DFT results

r²SCAN gives β-YF3-type YbF3 a depth of the opposite-spin valence-band top below the VBM of 0.93 eV.